Computed values

Calculations on SrVO2 (R-3m) with LAK (remark: not the ground state) yield a magnetic moment of 0.75 μB/atom.
With r2SCAN+rVV10, we obtain for Ag2InAs (Amm2) a volume of 21.8 Å³/atom.
With LDA, we obtain for AlZr₂ (I4/mcm, tetragonal) a volume of 19.7 Å³/atom.
With r2SCAN, we obtain for AsGePd₂ (Pmc2₁, orthorhombic) a states at the Fermi level per eV per atom of its element (Pd 4d) of 0.30, a states at the Fermi level per eV per atom of its element (Ge 4s) of 0.12, a states at the Fermi level per eV per atom of its element (Ge 4p) of 0.36, a states at the Fermi level per eV per atom of its element (As 4s) of 0.10 and a states at the Fermi level per eV per atom of its element (As 4p) of 0.43.